Formula; Space group; Functional; Remark; Result
MgMnRu4Ga2; P4/mmm; GAM; doubtful; conventional cell volume (8 atoms) 113.2 Å³
Ho4IrAl; F-43m; r²SCAN; -; "conventional cell volume 2390 Å³; number of formula units Z 16"